First-principles data

Au2AgSb (gold silver antimonide) (P4/mmm) | MVS (remark: doubtful) | mean Fermi velocity 8.322 10⁵ m/s
Lu-Pt-Pd compound Lu2PtPd (Fm-3m) | HSE06 (remark: doubtful) | mean Fermi velocity 9.151 10⁵ m/s
Au-Li compound Au3Li (P4/mmm) | HSE06 (remark: doubtful) | mean Fermi velocity 11.73 10⁵ m/s
Ba-Zn-Ga compound Ba2ZnGa (Imm2) | HSE06 | mean Fermi velocity 4.419 10⁵ m/s
Ti3Au (I4/mmm) | HSE06 (remark: doubtful) | mean Fermi velocity 2.476 10⁵ m/s
TiBiSe2 (titanium bismuth selenide) (P-6m2) | rSCAN | mean Fermi velocity 6.675 10⁵ m/s | spin polarisation near the Fermi level 23.51 % | largest spin moment on one atom 0.698 μB
Ta-W-Ru compound TaW2Ru (Fm-3m), cell parameters taken from TaW2Ag | WC (remark: doubtful) | mean Fermi velocity 3.543 10⁵ m/s
L12 Ni3Ge (Pm-3m), ε_biax = -1.5% in the (111) plane | PBEsol | mean Fermi velocity 1.476 10⁵ m/s | energy relative to the unstrained cell 6.875 meV/atom | mean in-plane stress, positive in tension -6.860 GPa
PuRh3 (Pm-3m) | r2SCAN | mean Fermi velocity 1.727 10⁵ m/s
W-Ru-Ni compound W2RuNi (Pmm2), uniaxial [001] strain of -1% | r2SCAN | mean Fermi velocity 3.671 10⁵ m/s | energy relative to the unstrained cell 1.518 meV/atom | uniaxial stress, positive in tension -3.384 GPa